DFT results

[PBE+D3(BJ)] ZrSnSSe₃ (space group #156): volume of the conventional unit cell (Z = 1) = 146.6 Å³
[DFT-r2SCAN] SnCl2F2 (space group I41/a): unit cell volume (Z = 16) = 2013 Å³
[DFT-r2SCAN] Ag₂SnSb (space group #160): volume of the conventional unit cell (hexagonal axes) = 290.5 Å³, number of formula units Z = 3
[DFT-r2SCAN] NbRh2Al3 (space group P4/mmm): unit cell volume = 86.13 Å³, number of formula units Z = 1, volume per atom = 14.36 Å³
[CHGNet 0.3.0 (machine-learned potential)] UCoAs₂ (space group #129): volume of the conventional unit cell = 141.1 Å³, number of formula units Z = 2
[DFT-r2SCAN] NiPdP (space group #189): cell volume V = 112.2 Å³, number of formula units Z = 3
[DFT-r2SCAN] NaSrHfNbO₆ (space group #216): volume of the unit cell = 526.8 Å³, number of atoms in the cell = 40, volume per atom = 13.17 Å³
[rigid-ion Morse (force field)] Ge₂TiSiO₈ (space group #47): cell volume V (Z = 1) = 112.7 Å³
[revTPSS] 1T-ZrS2 (space group P-3m1) (remark: it relaxed far from the starting structure): cell volume V (3 atoms) = 87.93 Å³, volume per atom = 29.31 Å³
[DFT-PBEsol] PdNi₂Sn (space group #123): unit-cell volume = 54.32 Å³, number of atoms in the cell = 4, volume per atom = 13.58 Å³
[PET-MAD-S 1.6 (machine-learned potential)] V₂NbCN₂ (space group #6): cell volume V = 62.19 Å³, number of formula units Z = 1, volume per atom = 10.36 Å³
[DFT-PBE] cubic perovskite YAlO₃: unit-cell volume (5 atoms) = 51.19 Å³, volume per atom = 10.24 Å³